compound	space group	functional	result
CuPdY2	P2_1/m, monoclinic	r2SCAN	unit-cell volume 176.0 Å³; number of formula units Z 2
K2TlMnBr6	P-1	r²SCAN+U+rVV10	unit-cell volume 1258 Å³; number of atoms in the cell 40
Cr2TbSi2C	P4/mmm, tetragonal	r2SCAN	unit-cell volume 83.52 Å³; number of atoms in the cell 6
zinc-blende AlP	F-43m	GFN1-xTB (tight binding)	unit-cell volume 171.9 Å³; number of formula units Z 4
FeMnAs	Pnma, orthorhombic	r2SCAN	unit-cell volume (Z = 4) 171.2 Å³
CaCu2As2	P4/nmm	PBEsol	unit-cell volume 172.6 Å³; number of formula units Z 2; volume per atom 17.26 Å³
AlNb4SiC2	P-6m2, hexagonal	MACE-MPA-0 (machine-learned potential)	unit-cell volume 114.9 Å³; number of atoms in the cell 8
Ni3Fe5B4	Pm, monoclinic	SevenNet-l3i5 (machine-learned potential)	unit-cell volume (Z = 1) 107.3 Å³
MnPd7Te2	I4/mmm	r2SCAN	unit-cell volume 355.8 Å³; number of atoms in the cell 20
NbO5As	P4/n, tetragonal	r²SCAN+rVV10	unit-cell volume 171.9 Å³; number of atoms in the cell 14
Ni3Te4	C2/m, monoclinic	r2SCAN	unit-cell volume 285.3 Å³; number of formula units Z 2; volume per atom 20.38 Å³
LuLaGeN2O2	P3m1, trigonal	MS-PBEl	unit-cell volume 117.0 Å³; number of atoms in the cell 7
In3BP4	R3m	r2SCAN	unit-cell volume (hexagonal axes, Z = 3) 535.2 Å³
WReO6	P4/mmm	PET-OMat-S (machine-learned potential)	unit-cell volume (Z = 1) 112.3 Å³; volume per atom 14.03 Å³
CaSnSe2	P4/mmm	PBEsol	unit-cell volume 103.9 Å³; number of atoms in the cell 4
W2GeSiO8	Cmm2	PBEsol	unit-cell volume 235.4 Å³; number of formula units Z 2